DFT-r2SCAN predicts that LaYCu4 (P6/mmm) has a cell volume (Z = 2) of 232.9 Å³.

revTPSS gives bismuth oxyiodate (Pca21) a unit cell volume (24 atoms) of 358.1 Å³ and a volume per atom of 14.92 Å³.

PET-OMAD-S (machine-learned potential) gives yttrium fluoride (Pmmn) a conventional cell volume of 92.28 Å³ and a number of formula units Z of 2.

DFT-r2SCAN predicts that CaSO4 (P3121) has a cell volume (18 atoms) of 225.5 Å³ and a volume per atom of 12.53 Å³.

optPBE-vdW predicts that BeZn4S4Se (Imm2) has a conventional cell volume (20 atoms) of 396.7 Å³ and a volume per atom of 19.83 Å³.

r2SCAN+rVV10 gives CdGaTeI3 (Cm) a conventional cell volume of 448.3 Å³, a number of formula units Z of 2 and a volume per atom of 37.36 Å³.

DFT-PBE gives SnSi4 (Imma) a cell volume V of 462.9 Å³ and a number of formula units Z of 4.

rVV10 gives BiAlSe3 (R3m) a volume of the conventional unit cell (hexagonal axes) of 388.1 Å³ and a number of formula units Z of 3.

DFT-PBEsol gives ScAlN2 (R-3m) a cell volume V (hexagonal axes, 12 atoms) of 117.8 Å³ and a volume per atom of 9.817 Å³.

DFT-r2SCAN gives zirconium disulfide (I41/amd) a cell volume (Z = 4) of 288.8 Å³ and a volume per atom of 24.07 Å³.

PBEsol+D3(BJ) predicts that La2Al3Si (Pmm2) has a unit cell volume of 135.5 Å³ and a number of atoms in the cell of 6.

DFT-HSE06 gives Na5AuBrCl3 (Cm) a cell volume V (Z = 2) of 490.9 Å³ and a volume per atom of 24.54 Å³.

DFT-PBE gives GeSiO4 (P-3m1) a conventional cell volume (12 atoms) of 230.8 Å³.

DFT-PBE gives BaMgC2O6 (R-3m) a volume of the unit cell (hexagonal axes) of 376.8 Å³ and a number of formula units Z of 3.

DFT-r2SCAN predicts that LaRu (P63/mmc) has a volume of the unit cell of 102.1 Å³, a number of formula units Z of 2 and a volume per atom of 25.52 Å³.

DFT-r2SCAN gives NiAlO2 (P63/mmc) a unit cell volume of 77.68 Å³, a number of atoms in the cell of 8 and a volume per atom of 9.710 Å³.

r2SCAN+rVV10 predicts that C49 TiSi2 (Cmcm) has a unit cell volume (Z = 4) of 168.8 Å³ and a volume per atom of 14.07 Å³.

DFT-HSE06 gives magnesium zirconate (R-3) a unit cell volume (hexagonal axes, 30 atoms) of 347.1 Å³ and a volume per atom of 11.57 Å³.

DFT-r2SCAN predicts that CuNiSe2 (P3m1) has a unit-cell volume of 219.9 Å³ and a number of formula units Z of 3.

WC predicts that K4LiF5 (R-3m) has a cell volume (hexagonal axes, 30 atoms) of 498.7 Å³ and a volume per atom of 16.62 Å³.

PET-OMat-S (machine-learned potential) gives Ti2RuCu (P4mm) a volume of the unit cell of 58.44 Å³ and a number of atoms in the cell of 4.

r2SCAN+rVV10 predicts that CeAc2O4F2 (P-3m1) has a unit-cell volume of 144.5 Å³, a number of formula units Z of 1 and a volume per atom of 16.06 Å³.

DFT-r2SCAN predicts that Pb2CdS2Se (P1) has a unit cell volume (6 atoms) of 161.6 Å³.

r2SCAN+SOC predicts that Pt2CuAl6 (I4/mmm) has a unit cell volume (18 atoms) of 299.9 Å³.

PBE+U gives Gd3Ru6B2Sn2 (P-62m) a cell volume V of 237.4 Å³ and a number of atoms in the cell of 13.

DFT-r2SCAN gives alpha-potassium alanate a volume of the unit cell (Z = 4) of 364.3 Å³.

DFT-PBE predicts that PtCoGeSi (Pmc21) has a unit cell volume of 114.2 Å³, a number of formula units Z of 2 and a volume per atom of 14.28 Å³.

PET-MAD-S 1.6 (machine-learned potential) gives Ge2ZrNbO6 (Pmm2) a volume of the unit cell of 136.9 Å³ and a number of atoms in the cell of 10.

PBE+D3(BJ) gives CdI2 (R-3m) a unit-cell volume (hexagonal axes, Z = 3) of 320.2 Å³ and a volume per atom of 35.58 Å³.

DFT-r2SCAN predicts that SrNbO3 (R-3c) has a volume of the conventional unit cell (hexagonal axes, 30 atoms) of 393.0 Å³.

DFT-r2SCAN predicts that Sr2Ca6Ru (Fm-3m) has a unit cell volume of 1498 Å³ and a number of formula units Z of 4.

DFT-HSE06 gives Mg2GeSiN4 (I-4) a unit-cell volume of 177.1 Å³ and a number of formula units Z of 2.